Compound; Symmetry; Case; Method; Result
Mg6ZnCoO8; P4/mmm; at 300 K; r2SCAN+U; "cubic anharmonic force as a percentage of the harmonic force at classical thermal displacements 14; percentage of the inverse lifetime of heat-carrying phonons due to four-phonon collisions 6"
AgBi5Se8; F-43m; at 300 K; r2SCAN+rVV10; "cubic anharmonic force as a percentage of the harmonic force at classical thermal displacements 24; percentage of the inverse lifetime of heat-carrying phonons due to four-phonon collisions 10; percentage of κ_lat carried by phonon coherences 39"
MgZnSeS; R3m; at 600 K; r2SCAN; "cubic anharmonic force as a percentage of the harmonic force at classical thermal displacements 29; percentage of the inverse lifetime of heat-carrying phonons due to four-phonon collisions 23; percentage of κ_lat carried by phonon coherences 2"
stannite Cu2ZnGeS4; I-42m; at 600 K; r2SCAN; "cubic anharmonic force as a percentage of the harmonic force at classical thermal displacements 29; percentage of the inverse lifetime of heat-carrying phonons due to four-phonon collisions 26; percentage of κ_lat carried by phonon coherences 6"
ekanite (Ca2ThSi8O20); -; at 300 K; r2SCAN; cubic anharmonic force as a percentage of the harmonic force at classical thermal displacements 13
CaZnGeO4; Cmcm; at 600 K; r2SCAN; "cubic anharmonic force as a percentage of the harmonic force at classical thermal displacements 24; percentage of the inverse lifetime of heat-carrying phonons due to four-phonon collisions 11; percentage of κ_lat carried by phonon coherences 11"
InIrO4; P2/c; at 300 K; r2SCAN; "cubic anharmonic force as a percentage of the harmonic force at classical thermal displacements 15; percentage of the inverse lifetime of heat-carrying phonons due to four-phonon collisions 4; percentage of κ_lat carried by phonon coherences 2"
Gd2W2O9; P2_1/c; at 600 K; r2SCAN; "cubic anharmonic force as a percentage of the harmonic force at classical thermal displacements 19; percentage of the inverse lifetime of heat-carrying phonons due to four-phonon collisions 8; percentage of κ_lat carried by phonon coherences 44"